r2SCAN+SOC gives electrons in KAl(BH4)4 (Fddd) a Seebeck coefficient at 900 K and a carrier concentration of 1e+18 cm⁻³ of -756 μV/K, a Seebeck coefficient at 900 K and a carrier concentration of 1e+19 cm⁻³ of -558 μV/K, a Seebeck coefficient at 900 K and a carrier concentration of 1e+20 cm⁻³ of -360 μV/K and a Seebeck coefficient at 900 K and a carrier concentration of 1e+21 cm⁻³ of -166 μV/K.

r2SCAN predicts that ScHf2TaC4 (R-3m) has a net magnetic moment μ of 0.00 μ_B/atom.

r2SCAN+rVV10 gives melt-quenched amorphous Si23As27Se50 (at.%) (remark: a learned potential made the glass; this method failed its lab check; its conductivities tend to be low) a thermal conductivity at 100 K from Allen-Feldman theory of 0.124 W/(m·K), a thermal conductivity at 150 K from Allen-Feldman theory of 0.135 W/(m·K), a thermal conductivity at 200 K from Allen-Feldman theory of 0.142 W/(m·K), a thermal conductivity at 250 K from Allen-Feldman theory of 0.145 W/(m·K), a thermal conductivity at 400 K from Allen-Feldman theory of 0.151 W/(m·K) and a thermal conductivity at 500 K from Allen-Feldman theory of 0.152 W/(m·K).

r2SCAN predicts that a random alloy of In0.65Sc0.35TaO4 (P2/c) has an enthalpy of mixing of 2.2 meV/atom, an interaction parameter Ω of 0.058 eV per shared site, a D_calc of 7.77 g/cm³ and a unit-cell volume increase over the Vegard value of 0.0 %.

r2SCAN+rVV10 with HSE06 band edges predicts that the hydrogen interstitial in KInBr3 (P-3) has an unpaired electron number in the q = +1 state of 0.00, an unpaired electron number in the q = 0 state of 1 and an unpaired electron number in the q = -1 state of 0.00.

r2SCAN+rVV10 predicts that K2LiLuSb2 (Ibam) has a mean atoms-in-molecules (AIM) basin volume for K of 25.0 Å3, a mean atoms-in-molecules (AIM) basin volume for Li of 4.4 Å3, a mean atoms-in-molecules (AIM) basin volume for Lu of 18.8 Å3 and a mean atoms-in-molecules (AIM) basin volume for Sb of 63.4 Å3.

HSE06 predicts that a (100)-oriented Ba2CrO3F surface (P4/nmm) (5.9 Å slab) has a calculated band gap of 2.04 eV.

r2SCAN gives a neutral Fe vacancy in Mn3Fe8Si5 (Pm-3m) (Fe-rich) a defect formation energy (no ionic relaxation) of 1.24 eV and a Δμ_tot of 0.0 Bohr magnetons.

r2SCAN predicts that Cu4TiTe4 (I-42m) (at a temperature of 300 K) has a third-order force as a percentage of the second-order force for classical thermal displacements of 21, a percentage share of four-phonon interactions in the scattering of heat-conducting phonons of 10 and a percentage of lattice thermal conductivity from wave-like tunnelling of 2.

HSE06 gives MgCu2SnSe3Te (Cm) a calculated band gap of 0.95 eV.

r2SCAN+rVV10 predicts that BaAu4Sb4 (P4_2/n) has an electric field gradient (EFG) Vzz at barium nuclei of 8.30 ×10²¹ V/m², an EFG asymmetry parameter η at the Ba site of 0.00, a Ba quadrupolar coupling magnitude of 47.3 MHz, a highest ν_NQR(Ba) of 23.7 MHz, an electric field gradient (EFG) Vzz at antimony nuclei of -30.0 ×10²¹ V/m² and an EFG asymmetry parameter η at the Sb site of 0.59.

r2SCAN gives trisodium oxybromide antiperovskite an electron occupation of the 2p subshell per oxygen atom of 5.4, an occupied O 2p band centre relative to the VBM of -0.28 eV, an electron occupation of the 4p subshell per bromine atom of 5.7 and an occupied Br 4p band centre relative to the VBM of -3.26 eV.

r2SCAN gives Sc3RuPt2Ga3 (P-62m) a G of 53.4 GPa, a modulus of elasticity in tension of 142 GPa, a lateral contraction ratio ν of 0.33, a D_calc of 9.13 g/cm³, a bulk modulus −V(∂P/∂V) of 134 GPa and a universal anisotropy of 0.17.

HSE06 gives niobium-site tungsten in CuNbS3 (Pnma) (remark: further charges may be stable) a (+/0) level relative to the valence band maximum of 0.53 eV and a (+/0) level's depth below the conduction band minimum of 0.48 eV.

HSE06 predicts that Rb2CuCoCl6 (C2/m) has a calculated lowest direct bandgap of 2.38 eV.

r2SCAN+rVV10 predicts that Ag3VSe4 (Pmn2_1) has a density of states effective mass for electrons of 5.6 m_e, an effective density of states in the conduction band at room temperature of 3.3e+20 cm⁻³, an energy separation to the next conduction band of 0.00 eV, a hole mass of 0.63 m_e, a valence-band density-of-states effective mass of 0.66 m_e and a Nv at room temperature of 1.3e+19 cm⁻³.